Computed values

Co6Zn [R-3] by DFT (r2SCAN) → unit cell volume (hexagonal axes, Z = 3) 233.7 Å³
TlHfS2F [P21/m] by DFT (PBEsol) → unit cell volume 230.3 Å³, number of formula units Z 2
Al3Ni2 [R-3m] by EAM (force field) → unit cell volume (hexagonal axes, Z = 3) 194.1 Å³, volume per atom 12.94 Å³
Ga2B2N3As [R3m] by DFT (PBEsol) → unit cell volume (hexagonal axes, Z = 3) 255.1 Å³
MnCo2 [Fd-3m] by WC → unit cell volume 282.2 Å³, number of formula units Z 8
GaAlN2 [R-3m] by PET-OMAD-S+D3(BJ) (machine-learned potential) → unit cell volume (hexagonal axes, 12 atoms) 104.2 Å³, volume per atom 8.681 Å³
MnCrAl [P4/nmm] by rMS-RPBEl → unit cell volume (6 atoms) 71.60 Å³
CoAgAl [P3m1] by MACE-MPA-0 (machine-learned potential) → unit cell volume (Z = 1) 43.04 Å³, volume per atom 14.35 Å³
BaGeF4 [Amm2] by DFT (PBEsol) → unit cell volume (12 atoms) 213.9 Å³
Y2Al3Si2 [C2/m] by DFT (PBE) → unit cell volume 268.5 Å³, number of atoms in the cell 14
KMnAlO4 [P2/m] by r²SCAN+U → unit cell volume 87.99 Å³, number of formula units Z 1
Rb5Sb2Br2 [Cmce] by r²SCAN+rVV10 → unit cell volume 1480 Å³, number of atoms in the cell 36, volume per atom 41.11 Å³
Cd3STe2 [P-3m1] by MACE-MPA-0 (machine-learned potential) → unit cell volume 157.2 Å³, number of formula units Z 1
AuPF6 [F-43m] by DFT (PBEsol) → unit cell volume 460.6 Å³, number of formula units Z 4, volume per atom 14.40 Å³
K4CuSb3 [P-1] by DFT (r2SCAN) → unit cell volume (32 atoms) 1174 Å³, volume per atom 36.70 Å³
pyrite-type PtBi2 [Pa-3] by PET-MAD-S 1.6 (machine-learned potential) → unit cell volume (12 atoms) 309.9 Å³
DyFe2Co9 [P4/mbm] by DFT (r2SCAN) → unit cell volume (Z = 2) 298.3 Å³, volume per atom 12.43 Å³
LiNbRuSi [F-43m] by PET-OMat-S+D3(BJ) (machine-learned potential) → unit cell volume (Z = 4) 213.6 Å³
LuHBrI [P63mc] by DFT (LDA) → unit cell volume 172.7 Å³, number of formula units Z 2
Pt2Pd3Cu [P4/mmm] by DFT (r2SCAN) → unit cell volume 86.78 Å³, number of formula units Z 1
HfZr2S2Te4 [Cm] by optPBE-vdW → unit cell volume 533.5 Å³, number of atoms in the cell 18
pseudobrookite-type Sc2TiO5 by r²SCANh → unit cell volume 397.1 Å³, number of atoms in the cell 32, volume per atom 12.41 Å³
NiAgIn [F-43m] by MS2 → unit cell volume 213.9 Å³, number of formula units Z 4
Sb2OS2 [P-1] by r²SCAN+D4 → unit cell volume 212.9 Å³, number of formula units Z 2, volume per atom 21.29 Å³